Computed values

formula  lab value  theory  remark  result
GaAs(110)/Si(110) interface  the interface of Si with GaAs: valence band offset = 0.05 eV (Si's edge is the higher, (110) face, amorphous Si on GaAs(110), photoemission), conduction band offset = 0.19 eV (GaAs's edge is the higher, (110) face, amorphous Si on GaAs(110), photoemission)  r2SCAN+rVV10 with HSE06 band edges  -  valence offset (film less substrate) 0.17 eV; conduction offset (film less substrate) 0.36 eV
BaI2(001)/Y2SiO5(20-1) interface  -  r2SCAN+rVV10 with HSE06 band edges  -  valence offset (film less substrate) 1.30 eV; conduction offset (film less substrate) -1.36 eV
P63/mmc MoS2(0001) on I-42d CuInSe2(110)  -  r2SCAN+rVV10 with HSE06 band edges  -  valence offset (film less substrate) -0.124 eV; conduction offset (film less substrate) 0.580 eV
CaS(100)/AgLaOS(001) interface, lattice match 2  -  r2SCAN+rVV10 with HSE06 band edges  -  valence offset (film less substrate) -1.00 eV; conduction offset (film less substrate) 0.00228 eV
InGaSb2(100) [zincblende (110)]/HgCdTe2(112) [zincblende (110)] interface, lattice match 4  -  r2SCAN+rVV10  not checked against measurements  valence offset (film less substrate) 0.35 eV; conduction offset (film less substrate) 0.15 eV
LuVO4(100)/HfS2(0001) interface  -  r2SCAN+rVV10 with HSE06 band edges  -  valence offset (film less substrate) -1.51 eV; conduction offset (film less substrate) 1.06 eV
PbS(110)/tetragonal HfO2(100) interface  -  r2SCAN+rVV10 with HSE06 band edges  -  valence offset (film less substrate) 2.71 eV
hexagonal CdS(10-10)/Te(10-10) interface  Te on CdS: Schottky barrier for electrons = 1.1 eV  r2SCAN+rVV10 with HSE06 band edges  -  valence offset (film less substrate) -1.32 eV; conduction offset (film less substrate) 0.458 eV
hexagonal BN(0001)/Mg3Sb2(10-11) interface  -  r2SCAN+rVV10 with HSE06 band edges  -  valence offset (film less substrate) -3.63 eV; conduction offset (film less substrate) 1.37 eV
LiH(100)/Si(100) interface, lattice match 3  -  r2SCAN+rVV10 with HSE06 band edges  -  valence offset (film less substrate) -2.03 eV; conduction offset (film less substrate) 0.816 eV
ZrSe3(001)/MgBr2(0001) interface  -  r2SCAN+rVV10 with HSE06 band edges  -  valence offset (film less substrate) 2.12 eV; conduction offset (film less substrate) -2.39 eV
KNdS2(10-14)/GaAs(110) interface  -  r2SCAN+rVV10 with HSE06 band edges  4f levels left out  valence offset (film less substrate) -0.973 eV; conduction offset (film less substrate) 0.794 eV
CaF2(111)/BaF2(111) interface  -  r2SCAN+rVV10 with HSE06 band edges  -  valence offset (film less substrate) -0.408 eV; conduction offset (film less substrate) 0.249 eV
InAs(100)/BaZnO2(01-12) interface  -  r2SCAN+rVV10 with HSE06 band edges  -  valence offset (film less substrate) 2.12 eV; conduction offset (film less substrate) -1.57 eV
F-43m AlAs(110) on P-4m2 AlGaAs2(100) [zincblende (110)], fit 3  -  r2SCAN+rVV10 with HSE06 band edges  this method missed its lab check  valence offset (film less substrate) -0.30 eV; conduction offset (film less substrate) -0.07 eV
ZrOS(100)/LaOS(201) interface  -  r2SCAN+rVV10 with HSE06 band edges  -  valence offset (film less substrate) -1.64 eV; conduction offset (film less substrate) -0.67 eV
MgAl2O4(100)/rhombohedral CuAlO2(01-12) interface  -  r2SCAN+rVV10 with HSE06 band edges  -  valence offset (film less substrate) -4.25 eV; conduction offset (film less substrate) -0.48 eV
AlSb(110)/InAs(110) interface, lattice match 2  the interface of AlSb with InAs: valence band offset = 0.13 eV (AlSb's edge is the higher, (001) face), conduction band offset = 1.35 eV (AlSb's edge is the higher, 300 K)  r2SCAN+rVV10  this method missed its lab check  valence offset (film less substrate) 0.26 eV; conduction offset (film less substrate) 1.49 eV
F-43m AlAs(110) on P21/m In6S7(100)  -  r2SCAN+rVV10 with HSE06 band edges  -  valence offset (film less substrate) -0.816 eV; conduction offset (film less substrate) 0.459 eV
ZnGeN2(010)/Mg2Ge(111) interface  -  r2SCAN+rVV10 with HSE06 band edges  -  valence offset (film less substrate) -2.12 eV; conduction offset (film less substrate) 0.72 eV
AlInP2(112) [zincblende (110)]/BaSrTi2O6(100) [perovskite (110)] interface  -  r2SCAN+rVV10 with HSE06 band edges  -  valence offset (film less substrate) 3.04 eV; conduction offset (film less substrate) 1.93 eV
ZnTe(110)/CuAlTe2(110) interface  -  r2SCAN+rVV10 with HSE06 band edges  -  valence offset (film less substrate) -0.165 eV; conduction offset (film less substrate) -0.242 eV
SnTe(110)/CuInS2(110) interface  -  r2SCAN+rVV10 with HSE06 band edges  -  valence offset (film less substrate) 0.942 eV; conduction offset (film less substrate) 0.00777 eV
MgGeP2(001)/ZnSe(100) interface  -  r2SCAN+rVV10 with HSE06 band edges  not checked against measurements  valence offset (film less substrate) -0.08 eV; conduction offset (film less substrate) -0.33 eV